First-principles data

Na2LiCo3O6 (C2/m); GGA-PBEsol; unit cell volume (Z = 2): 213.3 Å³